Simulation summary

With r²SCAN, we obtain for hexagonal CaAg2Zn3 (space group P6/mmm, #191) an Ag 4d electron count per atom (filled states) of 9.9, an occupied Ag 4d band center relative to the Fermi level of -5.33 eV, a Zn 3d electron count per atom (filled states) of 10 and an occupied Zn 3d band center relative to the Fermi level of -7.56 eV.
With r²SCAN, we obtain for SrNiRhGe2 (space group I-4m2) a Ni 3d electron count per atom (filled states) of 8.9, an occupied Ni 3d band center relative to the Fermi level of -2.23 eV, a Rh 4d electron count per atom (filled states) of 8.4, an occupied Rh 4d band center relative to the Fermi level of -3.03 eV, a Ge 4s electron count per atom (filled states) of 1.5 and an occupied Ge 4s band center relative to the Fermi level of -9.08 eV.
Calculations on rhombohedral NaSr3RhO6 (space group R-3c, #167) with r²SCAN yield a Rh 4d electron count per atom (filled states) of 6.7, an occupied Rh 4d band center relative to the Fermi level of -4.32 eV, an O 2p electron count per atom (filled states) of 5.1 and an occupied O 2p band center relative to the Fermi level of -2.47 eV.
With r²SCAN, we obtain for monoclinic Na2ZnSbH (space group P21/m, #11) a H 1s electron count per atom (filled states) of 1.6 and a normalized first moment of the occupied H 1s projected density of states about the VBM of -3.88 eV.
Calculations on monoclinic Na5Ti2S6 (space group C2/c, #15) with r²SCAN yield a Ti 3d electron count per atom (filled states) of 2.7, a normalized first moment of the occupied Ti 3d projected density of states about the VBM of -2.79 eV, a S 3p electron count per atom (filled states) of 5.0 and a normalized first moment of the occupied S 3p projected density of states about the VBM of -2.78 eV.
Calculations on monoclinic Sr5Ca3CoFe7O24 (space group Cm, #8) with r2SCAN+U yield a Co 3d electron count per atom (filled states) of 6.7, an occupied Co 3d band center relative to the Fermi level of -5.37 eV, a Fe 3d electron count per atom (filled states) of 5.6, an occupied Fe 3d band center relative to the Fermi level of -6.10 eV, an O 2p electron count per atom (filled states) of 5.1 and an occupied O 2p band center relative to the Fermi level of -2.72 eV.
Calculations on Cu3ZnW4O16 (space group P1) with r2SCAN+U yield an O 2p electron count per atom (filled states) of 4.9 and a normalized first moment of the occupied O 2p projected density of states about the VBM of -2.95 eV.
With r²SCAN, we obtain for monoclinic Cr3RuRh6 (space group P21/m, #11) a Cr 3d electron count per atom (filled states) of 4.9, an occupied Cr 3d band center relative to the Fermi level of -2.21 eV, a Ru 4d electron count per atom (filled states) of 7.2, an occupied Ru 4d band center relative to the Fermi level of -3.21 eV, a Rh 4d electron count per atom (filled states) of 8.2 and an occupied Rh 4d band center relative to the Fermi level of -3.17 eV.
With r2SCAN+rVV10, we obtain for orthorhombic InOBr (space group Pmmn, #59) a Br 4p electron count per atom (filled states) of 5.3 and a normalized first moment of the occupied Br 4p projected density of states about the VBM of -1.24 eV.
Calculations on monoclinic Li2Ni3(P2O7)2 (space group P21/c, #14) with r2SCAN+U yield a Ni 3d electron count per atom (filled states) of 8.2, a normalized first moment of the occupied Ni 3d projected density of states about the VBM of -2.30 eV, a P 3p electron count per atom (filled states) of 1.1, a normalized first moment of the occupied P 3p projected density of states about the VBM of -5.57 eV, an O 2p electron count per atom (filled states) of 5.1 and a normalized first moment of the occupied O 2p projected density of states about the VBM of -3.21 eV.
With r²SCAN, we obtain for Ba3Rh2Ga9 (space group Immm) a Ba 5p electron count per atom (filled states) of 5.9, an occupied Ba 5p band center relative to the Fermi level of -13.70 eV, a Rh 4d electron count per atom (filled states) of 8.5, an occupied Rh 4d band center relative to the Fermi level of -2.27 eV, a Ga 4s electron count per atom (filled states) of 1.2 and an occupied Ga 4s band center relative to the Fermi level of -6.20 eV.
With r²SCAN, we obtain for orthorhombic ZrTi2Mn (space group Immm, #71) a Zr 4d electron count per atom (filled states) of 3.2, an occupied Zr 4d band center relative to the Fermi level of -1.82 eV, a Ti 3d electron count per atom (filled states) of 2.9, an occupied Ti 3d band center relative to the Fermi level of -1.44 eV, a Mn 3d electron count per atom (filled states) of 6.0 and an occupied Mn 3d band center relative to the Fermi level of -1.39 eV.